First-principles data

We ran r²SCAN on Cu1 Mg3 S5 Y1 (#63) and found that its total spin moment is 0.00 μB/formula unit.

We ran r2SCAN+U on Ba3ScNp2O9 (Cm) and found that its total spin moment per formula unit is 0.00 μB.

We ran r²SCAN on WMoIr2Co4 (Amm2) (remark: another spin order may be lower) and found that its total magnetic moment is 3.70 μB/formula unit.

When Ge1 Ir1 Mg1 (#62) is calculated with r²SCAN, the total magnetic moment per formula unit is 0.00 μB.

When Dy2 Mg1 O6 Ti1 (#6) is calculated with r²SCAN (remark: 4f moments left out), the total magnetic moment per formula unit is 0.00 μB.

When Mn3 Pt1 (#221) is calculated with LAK (remark: not the ground state), the net moment per formula unit is 12.43 μB.

When Nb1 Pt2 (#71) is calculated with r²SCAN, the net magnetic moment is 0.00 μB/formula unit.

When C₄H₁₂Br₄CuN₂ (#15) is calculated with PBEsol+D3(BJ) (remark: other calculations of this phase find no net moment), the total magnetic moment is 1.00 μB per formula unit.

We ran PBE+D3 on orthorhombic perovskite NaOsO₃ (remark: in its own antiferromagnetic order) and found that its net magnetic moment is 0.00 μB per formula unit.

We ran PBEsol+U on AlB2-type GdB₂ and found that its magnetic moment is 7.35 μB per formula unit.

When cubic WC is calculated with GGA-PBE, the magnetic moment is 0.00 μB per formula unit.

We ran r²SCAN on Ca5Ag2Sn4 (Pbam) and found that its net magnetisation is 0.00 μB per formula unit.

We ran HSE06+D3 on Zn(N3)2 (P21/c) and found that its total spin moment per formula unit is 0.00 μB.

We ran HISS on Co1 Hf4 Se8 (#12) (remark: another spin order may be lower) and found that its net magnetic moment is 2.37 μB per formula unit.

When Cl1 Co1 H1 O1 (#186) is calculated with GGA-PBEsol (remark: other calculations of this phase find no net moment), the net magnetic moment is 3.0 μB/formula unit.

We ran HSE06 on thortveitite-type Mg₂As₂O₇ (#12) and found that its magnetic moment per formula unit is 0.00 μB.

When Ag1 Te2 Tm1 (#164) is calculated with r2SCAN+rVV10 (remark: 4f moments left out), the magnetic moment is 0.00 μB per formula unit.

When tetragonal BaC₂ (#139) is calculated with r²SCAN, the magnetic moment is 0.00 μB per formula unit.

We ran r²SCAN on B4 O12 Si3 (#8) and found that its net magnetic moment is 0.00 μB per formula unit.

When Na2NiSi11 (P42/mmc) is calculated with HSE06, the net magnetisation per formula unit is 0.00 μB.

When NbCoNi (Cmcm) is calculated with r²SCAN, the net moment per formula unit is 0.00 μB.

We ran rMS-RPBEl on As2 Co2 Fe1 Mn1 (#26) (remark: another spin order may be lower) and found that its total magnetic moment is 6.88 μB/formula unit.

When MgGeP2 (I-42d) is calculated with HSE06+D3, the magnetic moment is 0.00 μB/formula unit.

When B1 N1 Th1 (#63) is calculated with r²SCAN, the total spin moment per formula unit is 0.00 μB.